- Hf2Ti2C [P-3m1]: PBEsol+DMFT electronic heat capacity coefficient γ 8.900 mJ/(mol K²)
- beta-MoGe2: PBEsol+DMFT electronic heat capacity coefficient γ 1.329 mJ/(mol K²)
- RhPd, (0001) film, thickness ≈ 9 Å, indexed as {0001} in the underlying hexagonal cell, Li substituted for the outermost Pd: PBEsol+DMFT electronic heat capacity coefficient γ 7.038 mJ/(mol K²)
- VRh6In [P4/mmm]: PBEsol+DMFT electronic heat capacity coefficient γ 23.600 mJ/(mol K²)